Ba3Ga2Ge2 [Immm]
functional: r2SCAN
volume: 31.2 Å³ per atom

Ca5As4P4 [#12]
functional: r2SCAN
per-axis rms displacement of Ca atoms from equilibrium at 298 K: 0.108 Å
per-axis rms displacement of As atoms from equilibrium at 298 K: 0.089 Å
per-axis rms displacement of P atoms from equilibrium at 298 K: 0.087 Å

Zr2PdAl6 [P-3m1]
functional: r2SCAN
volume: 17.1 Å³ per atom

CaBeF4 [#141]
functional: r2SCAN
V_zz(Ca): -0.36 ×10²¹ V/m²
Ca quadrupolar asymmetry parameter η_Q: 0.00
absolute value of the nuclear quadrupole coupling constant of calcium: 0.355 MHz
highest nuclear quadrupole resonance frequency of calcium: 0.076 MHz
V_zz(Be): -0.052 ×10²¹ V/m²
Be quadrupolar asymmetry parameter η_Q: 0.00

Ta4Zn3 [P6/mmm], (10-10) surface, ending in half a plane of Ta over 2 Zn and, on the other side, ending in half a plane of Ta over Ta2Zn
functional: r2SCAN
mean specific surface energy: 2.64 J/m²
average tensile surface stress (τ_11 + τ_22)/2: 1.8 N/m

Y2FeIn [#123]
functional: r2SCAN + SOC
spin magnetization μ₀M: 0.24 T

Cs2WI6 [Fm-3m]
functional: r2SCAN+U+rVV10
electron effective mass m_n* (density of states): 2.4 m_e
N_C (300 K): 9.1e+19 per cm³
energy separation to the next conduction band of the same spin: 1.14 eV
effective mass of holes: 1.1 m_e
hole DOS effective mass: 2.8 m_e
N_V (300 K): 1.1e+20 per cm³

RbAgTc2O8 [C2/m]
functional: r2SCAN
formation energy relative to the convex hull: 30 meV atom⁻¹
energy of cohesion: 4.75 eV atom⁻¹
ρ: 4.26 g/cm3

IrPtGe4 [#141]
functional: r2SCAN
computed energy gap: 0.00 eV

Gd3CuO6 [#2]
functional: r2SCAN
separation of the two highest valence bands in the VBM spin channel: 0.12 eV

CrVO3 [#1]
functional: r2SCAN+U shifted to the HSE06 gap
computed onset–gap separation (E_onset − E_gap): 0.01 eV
direct-transition absorption onset at α = 10 × 10⁴ cm⁻¹: 2.82 eV
α at 589 nm (direct transitions only): 0.00 per μm
ideal PCE at 0.5 μm absorber thickness (direct transitions only): 11.4 %

MgW0.9Mo0.1O4 [#13], substitutionally disordered alloy
functional: HSE06
computed energy gap: 4.54 eV

IrZn2Al [#139]
functional: r2SCAN
bulk resistivity times mean free path along the axis where the product is largest: 19.8 ×10⁻¹⁶ Ω m²

ScFeGe [#189]
functional: r2SCAN
remark: may be too low, without LO-TO splitting
highest phonon frequency ω_max: 311 cm^-1

Rb2HfBr5F [#107]
functional: r2SCAN+rVV10
E_f: -2.15 eV atom⁻¹

Pd13Te3 [#227]
functional: r2SCAN
total DOS at the Fermi energy calculated with SOC: 0.54 per eV per atom

La2Zn3Si6 [#63]
functional: r2SCAN
interband ε_2 at 0.5 eV: 21
interband ε_2 at 0.75 eV: 17
interband ε_2 at 1 eV: 17
interband ε_2 at 1.25 eV: 17
interband ε_2 at 1.5 eV: 22
interband ε_2 at 2 eV: 26

HfNi2As [#194]
functional: r2SCAN
mean Bader basin volume V_Bader of Hf: 13.0 Å3
mean Bader basin volume V_Bader of Ni: 12.7 Å3
mean Bader basin volume V_Bader of As: 17.4 Å3

MgSnVO3F3 [#4], temperature: 300
functional: HSE06
remark: without scattering by spins
HSE06 BTE lattice thermal conductivity κ_L in the best-conducting direction at 300 K: 17.01 W m-1 K-1
isotropic average of κ_l at 300 K in the absence of isotopic disorder (HSE06 Boltzmann transport calculation): 9.89 W m-1 K-1
κ_L along a at 300 K (HSE06, BTE): 4.59 W m-1 K-1
BTE-calculated LTC along the b axis at 300 K using HSE06: 7.75 W m-1 K-1
lattice part of the thermal conductivity parallel to c at 300 K (Boltzmann transport theory, HSE06 hybrid DFT): 17.01 W m-1 K-1

1T'-MoTe2(001)/rhombohedral LiPb(11-20) junction
functional: r2SCAN+rVV10
ideal work of separation: 0.502 J/m²
closest atomic contact across the interface: 2.84 Å
work function of MoTe2 minus that of LiPb: 0.881 eV

Ba3Pt2Zn2As4 [#164]
functional: r2SCAN+rVV10
G-modulus: 33.1 GPa
elastic modulus: 85.9 GPa
Poisson's ratio (μ): 0.30
ρ: 7.49 g/cm3
bulk modulus −V(∂P/∂V): 70.0 GPa
elastic anisotropy (universal index): 0.29

Sc5TiAl3 [#193]
functional: r2SCAN
magnetization M: 0.00 μB/atom

ScHgZnAl [#216]
functional: PET-OMAD-S (machine-learned potential)
incompressibility: 82 GPa

Na4OI2 [I4/mmm]
functional: r2SCAN
mean Bader basin volume V_Bader of Na: 9.7 Å3
mean Bader basin volume V_Bader of O: 22.3 Å3
mean Bader basin volume V_Bader of I: 55.2 Å3